Calculated properties

Ta2GaB (P63/mmc) by DFT (r2SCAN) -> shear modulus 119 GPa, Young's modulus 295 GPa, Poisson ratio 0.24, density 12.4 g/cm³, hydrostatic bulk modulus 187 GPa, universal anisotropy index 0.23
InSn2 (#139) by DFT (r2SCAN) -> permittivity at 633 nm (ε1) -43, permittivity at 633 nm (ε2) 28
CaLaAsSe (#160) by r2SCAN+rVV10 -> energy above hull 67 meV/atom, cohesive energy 5.07 eV/atom, density 4.93 g/cm³
Sr2MgO2I2 (#12), (001) plane strained biaxially by -1% by PET-OMat-S (machine-learned potential) -> energy relative to the unstrained cell 1.364 meV/atom, mean in-plane stress, positive in tension -0.872 GPa
potassium octafluororhenate(VI) (K2ReF8) (#62) by r2SCAN shifted to the HSE06 gap -> refractive index at long wavelengths 1.57, electronic permittivity 2.47, refractive index at 589 nm 1.59, birefringence at long wavelengths 0.022, birefringence at 589 nm 0.023, Abbe number 55
Pu2Ti2O5Se2 (#139) by DFT (r2SCAN) -> theoretical band gap 0.0 eV
Tl2CuZnF6 (I4/mmm) by DFT (r2SCAN) -> electron effective mass 25.00 m_e
La8CoRh2Pt (#10) by DFT (r2SCAN) -> states at Fermi level with spin-orbit coupling 0.79 per eV per atom, cohesive energy with spin-orbit coupling 4.75 eV/atom
Pb4SSeTe2 (#166) by DFT (r2SCAN) (remark: without LO-TO splitting) -> highest zone-center phonon 190 cm-1
NbOBrI2 (#12) by rev-vdW-DF2 -> theoretical smallest direct gap 0.720 eV
Ga2GeO4 (Ama2), (100) surface, ending in half a plane of GeO over O by DFT (r2SCAN) -> outer atoms move out from slab middle (Ge) -0.32 Å, outer atoms move out from slab middle (O) -0.05 Å
LaSnSe (#139) by r2SCAN+rVV10 -> states at the Fermi level 0.47 per eV per atom
Mn3Sn2Se2 (#166), magnetic ordering: ferromagnetic by DFT (PBEsol) -> density of states within about 0.4 eV of the Fermi level 0.552 states/eV per atom, spin polarisation near the Fermi level -20.31 %, largest spin moment on one atom 1.846 μB
NaPb2IO6 (#14) by hybrid DFT (HSE06) -> theoretical band gap 4.3 eV
CoNi2Pt (I4/mmm) by DFT (r2SCAN) -> reflectance (450 nm) 69 %, reflectance (550 nm) 67 %, reflectance (633 nm) 67 %, reflectance (650 nm) 67 %
Ra2AcSbO6 (R-3) by DFT (r2SCAN) -> electron effective mass 0.33 m_e